Simulation summary

* gamma-MoC [P-6m2]: DFT-r2SCAN D<sub>calc</sub> 8.63 g/cm³, formation energy ΔE<sub>cp</sub> relative to the most competing phases -47 meV per atom, electronic DOS g(E<sub>F</sub>) 0.19 per eV per atom; vs experiment: density 8.7 g/cm³ (γ, hexagonal)
* cubic RuMn<sub>2</sub>Ge [F-43m]: DFT-r2SCAN D<sub>calc</sub> 8.71 g/cm³, formation energy ΔE<sub>cp</sub> relative to the most competing phases 33 meV per atom, cohesive energy of the solid 4.38 eV per atom, electronic DOS g(E<sub>F</sub>) 0.64 per eV per atom
* orthorhombic InNa<sub>3</sub>SiO<sub>5</sub> [Pna2<sub>1</sub>]: DFT-r2SCAN D<sub>calc</sub> 3.48 g/cm³, formation energy ΔE<sub>cp</sub> relative to the most competing phases 63 meV per atom, cohesive energy of the solid 4.67 eV per atom
* Ni5Be2Al [P4/mmm]: DFT-r2SCAN D<sub>calc</sub> 7.16 g/cm³, formation energy ΔE<sub>cp</sub> relative to the most competing phases 16 meV per atom, cohesive energy of the solid 4.73 eV per atom, electronic DOS g(E<sub>F</sub>) 0.61 per eV per atom